PET-OMAD-S (machine-learned potential) run on LaLuRu6Si4 (P6/mmm, #191) finished: unit cell volume = 190.8 Å³, number of formula units Z = 1
DFT (PBEsol) run on Ge3V (Pm-3n, #223) finished: unit cell volume = 126.1 Å³, number of atoms in the cell = 8
DFT (r2SCAN) run on MgSe5Zn4 (P3m1, #156) finished: unit cell volume = 468.8 Å³, number of formula units Z = 2
PET-OMat-S (machine-learned potential) run on Mn5Nb6Ru (Immm, #71) finished: unit cell volume = 354.9 Å³, number of formula units Z = 2
DFT (PBEsol) run on C3Ca3Se (P-6m2, #187) finished: unit cell volume = 129.1 Å³, number of formula units Z = 1, volume per atom = 18.45 Å³
DFT (r2SCAN) run on Mg2O4Pt (Imma, #74) finished: unit cell volume = 309.7 Å³, number of formula units Z = 4
DFT (r2SCAN) run on Nb2VN3 (P63/mmc) finished: unit cell volume = 245.5 Å³, number of atoms in the cell = 24, volume per atom = 10.23 Å³
DFT (r2SCAN) run on HfReTa (P4/nmm, #129) finished: unit cell volume = 107.8 Å³, number of atoms in the cell = 6
r2SCAN+rVV10+SOC run on H2ILa (P-3m1, #164) finished: unit cell volume = 166.2 Å³, number of atoms in the cell = 8, volume per atom = 20.77 Å³
DFT (PBEsol) run on cubic BiK3 finished: unit cell volume (16 atoms) = 624.3 Å³
DFT (r2SCAN) run on B5P3Sb2 (R3m, #160) finished: unit cell volume (hexagonal axes) = 425.6 Å³, number of atoms in the cell = 30, volume per atom = 14.19 Å³
DFT (PBEsol) run on CaLa4Ti4O15 (P-3c1) finished: unit cell volume (Z = 2) = 569.8 Å³
DFT (PBEsol) run on Cu2GeHgS2Te2 (Fmm2, #42) finished: unit cell volume (Z = 4) = 756.3 Å³
r2SCAN+rVV10 run on AuCl6PdRb (Cm, #8) finished: unit cell volume = 486.5 Å³, number of atoms in the cell = 18
DFT (PBE) run on Hf2Ni2Sn (P4/mbm) finished: unit cell volume (10 atoms) = 170.0 Å³, volume per atom = 17.00 Å³
DFT (r2SCAN) run on InMnS4Zn (Imma, #74) finished: unit cell volume (28 atoms) = 560.3 Å³